Computed values

PBEsol, with HSE06's band energies predicts that corundum-type In$_{2}$O$_{3}$ in R-3c has a relative contribution of acoustic modes to the resistivity of holes, to the nearest 5% of 5 %, a τ$_{m}$ (holes) of 7 fs, a μ$_{p}$ ∥ c (uniaxial crystal) of 5 cm²/Vs, a μ$_{h}$ (best axis, full matrix elements) of 5 cm²/Vs, a magnitude of the thermoelectric power α for hole doping of 10¹⁸ cm⁻³ within that model of 770 uV/K and a hole DOS effective mass from the HSE06 band structure of 16.80 m_0.